First-principles data

When Mn2Ni5Ge [Pbam, #55] is calculated with r²SCAN+DMFT at 600 K with a fixed double counting, paramagnetic, with an assumed rate for phonons, the dc resistivity ρ at T = 600 K (DMFT) is 136 micro-ohm cm and the thermopower at 600 K from DMFT is 1 uV/K.
When FeNiB2 [Pmc21, #26] (double counting: fixed, bands: r2scan, kelvin: 600) is calculated with r²SCAN+DMFT at 600 K with a fixed double counting, paramagnetic, with an assumed rate for phonons (remark: with mostly assumed scattering), the dc resistivity ρ at T = 600 K (DMFT) is 209 micro-ohm cm.